First-principles data

Ru2TaSn (I4/mmm)
functional: r²SCAN
field gradient Vzz (Ru): 1.29 ×10²¹ V/m²
field gradient's asymmetry (Ru): 0.00
quadrupole coupling size (Ru): 14.4 MHz
highest NQR line (Ru): 4.32 MHz
field gradient Vzz (Ta): -2.80 ×10²¹ V/m²
field gradient's asymmetry (Ta): 0.00

Ac2MnIrO8 (P-1)
functional: r2SCAN+U
field gradient Vzz (Mn): 4.17 ×10²¹ V/m²
field gradient's asymmetry (Mn): 0.89
quadrupole coupling size (Mn): 33.3 MHz
highest NQR line (Mn): 8.97 MHz
field gradient Vzz (Ac): -24.9 ×10²¹ V/m²
field gradient's asymmetry (Ac): 0.57